We ran r²SCAN on Al<sub>3</sub>Se<sub>3</sub>S in R-3m and found that its K<sub>0</sub> is 74 GPa.
When YCd2SbO6 in R3 is calculated with r²SCAN, the conduction-band effective mass is 0.31 m_0.
When WPt2 in Immm is calculated with HSE, the electronic DOS in a window of about ±0.2 eV centered on the Fermi energy is 0.431 states/eV per atom and the Fermi-surface average of v<sub>F</sub> is 6.839 10⁵ m/s.
We ran r²SCAN on Ca<sub>2</sub>Rh<sub>2</sub>Zn in Immm (remark: metallic, and in good metals electrons carry most of the heat) and found that its K/G is 2.68, its speed of longitudinal sound waves is 4.58 km/s, its S-wave velocity V<sub>S</sub> is 2.29 km/s, its Debye-averaged speed of sound is 2.56 km/s, its Θ<sub>D</sub> is 281 K and its κ<sub>ph</sub>,min is 0.69 W m⁻¹ K⁻¹.
When hexagonal LaCl<sub>3</sub> is calculated with r2SCAN+rVV10, the average vibrational frequency of the lanthanum atoms is 112 cm^-1 and the average vibrational frequency of the chlorine atoms is 175 cm^-1.
We ran r²SCAN on perovskite NaSbO3 in Pnma (at 600 K) and found that its lattice thermal conductivity (k<sub>L</sub>) is 4.2 W m⁻¹ K⁻¹, its lattice thermal conductivity κ<sub>pure</sub> of isotopically pure material is 4.2 W m⁻¹ K⁻¹, its lattice thermal conductivity κ<sub>L</sub> for 100 nm grains is 3.6 W m⁻¹ K⁻¹, its phonon thermal diffusivity is 1.2 mm²/s, its volumetric heat capacity at constant volume is 3.40 MJ/(m³ K) and its anharmonic linewidth/frequency (heat-capacity-weighted, %) is 4.0.
We ran r2SCAN+rVV10 on C6H12ClCuNO5 in Cc and found that its carbon 2p occupation number per atom is 2.5, its centroid of the occupied C 2p PDOS (E<sub>VBM</sub> = 0) is -5.70 eV, its oxygen 2p occupation number per atom is 4.7, its centroid of the occupied O 2p PDOS (E<sub>VBM</sub> = 0) is -4.22 eV, its chlorine 3p occupation number per atom is 5.6 and its centroid of the occupied Cl 3p PDOS (E<sub>VBM</sub> = 0) is -1.93 eV.
We ran r²SCAN on Sc2Rh3Sn in P-3m1 and found that its interband imaginary permittivity ε″ at 3 eV is 9.5 and its interband imaginary permittivity ε″ at 5 eV is 14.
When NbFeCo<sub>2</sub> in P4/mmm is calculated with r²SCAN, the formation energy from the elements is -0.03 eV per atom.
We ran r²SCAN on La<sub>8</sub>RuZn<sub>2</sub> in C2/m and found that its volume is 30.9 A^3/atom.
We ran HSE on the N-Cl pair (N<sub>O</sub>–Cl<sub>O</sub>) in baddeleyite (ZrO<sub>2</sub>) and found that its complex binding energy (energy released on pairing) for Fermi level in the middle of the gap is 0.25 eV, its complex binding energy (energy released on pairing) for Fermi level at the conduction band minimum is 0.04 eV and its complex binding energy (energy released on pairing) for neutral pair from neutral constituents is 3.58 eV.
We ran OFR2 on MgCdZnHgSe<sub>4</sub> in Pmm2 (superlattice with a 1 + 1 repeat) (remark: doubtful: it includes the strain energy of another functional's geometry) and found that its formation energy from the elements is -0.72 eV per atom.
We ran r²SCAN on Cu<sub>5</sub>Si in Cm and found that its ρλ along the worst axis is 11.1 ×10⁻¹⁶ Ω m².
When TeSe<sub>2</sub> in P2<sub>1</sub> is calculated with r2SCAN+rVV10, the electron DOS effective mass is 0.92 m_0, the effective DOS N<sub>c</sub> (T = 300 K) is 2.2e+19 per cm³, the spacing of the two lowest CBs is 0.40 eV, the valence-band hole effective mass is 0.36 m_0, the m<sub>dh</sub>* is 1.2 m_0 and the valence band effective density of states N<sub>v</sub> at 300 K is 3.1e+19 per cm³.
When VTi<sub>2</sub>SiC<sub>4</sub> in P3m1 is calculated with PET-OMat-S (machine-learned potential) (remark: without LO-TO splitting), the top zone-centre optical mode is 764 cm^-1.
We ran GGA-PBEsol on alpha-Ti and found that its mass density is 4.75 g cm⁻³, its ΔE vs. competing phases is 14 meV per atom and its total DOS at the Fermi energy is 0.95 per eV per atom. In experiments on Ti (P63/mmc), the density is 4540 kg/m³, or 4.54 g/cm³ (at STP).
We ran r²SCAN on Ca<sub>2</sub>ZnGa<sub>2</sub> in C2/m and found that its small-sphere absorption in water over the 400–700 nm range is 21 μm²/μm³ and its small-sphere absorption in water over the 700–1350 nm range is 6.1 μm²/μm³.
We ran GGA-PBEsol on MgSn<sub>3</sub>N<sub>4</sub> in Pm-3m and found that its formation energy from the elements is 0.08 eV per atom.
We ran r²SCAN on ScMgPtZn in F-43m and found that its interband imaginary permittivity ε″ at 3 eV is 8.5 and its interband imaginary permittivity ε″ at 5 eV is 7.7.
When HgCd<sub>3</sub>Te<sub>4</sub> in P-43m is calculated with r2SCAN + SOC (remark: The undoped crystal's own electrons and holes change the coefficient by 10 μV/K or more up to 10¹⁸ per cm³ at 600 K and up to 10¹⁹ at 900 K, and the second set's often at heavier doping and lower temperature too. Those values, of which some even have their sign reversed, hang on the gap, and on giving electrons and holes the same relaxation time. r2SCAN usually makes a gap too narrow. HSE06 gives these bands a gap of 0.82 eV), the intrinsic Seebeck coefficient at 300 K is -626 μV K⁻¹, the intrinsic Seebeck coefficient at 600 K is -305 μV K⁻¹ and the intrinsic Seebeck coefficient at 900 K is -201 μV K⁻¹.
We ran r²SCAN on YCrSi<sub>2</sub> in Cmcm and found that its calculated bandgap energy is 0.00 eV.
We ran r²SCAN on Pd<sub>5</sub>Au<sub>2</sub>Zn in I4/mmm and found that its Pd 4d partial density of states at the Fermi level per eV per Pd atom is 0.79, its Au 5d partial density of states at the Fermi level per eV per Au atom is 0.12 and its Zn 3d partial density of states at the Fermi level per eV per Zn atom is 0.004.
We ran Boltzmann equation in PET-OMAD, on a structure that the potential relaxed and DFT didn't on In<sub>7</sub>Te<sub>10</sub> in R32 (temperature: 300, grain: 50) and found that its κ<sub>l</sub>,avg (grain size 50 nm, 300 K, MLIP-BTE) is 0.26 W m⁻¹ K⁻¹.
When In<sub>2</sub>S in R-3m is calculated with r²SCAN, the formation energy from the elements is -0.39 eV per atom.